First-principles data

Calculations on CsK2O4Ta (space group I-42m) with DFT-r2SCAN yield a volume of the unit cell (Z = 2) of 345.0 Å³.

Calculations on SiH4 (space group I-43m) with r2SCAN+D3(BJ) (remark: doubtful: two programs disagree under rev-vdW-DF2) yield a volume of the unit cell of 128.2 Å³, a number of atoms in the cell of 10 and a volume per atom of 12.82 Å³.